{"compound": "B33 ZrNi", "method": "r²SCAN", "unit cell volume [Å³]": 132.3, "number of atoms in the cell": 8, "volume per atom [Å³]": 16.54}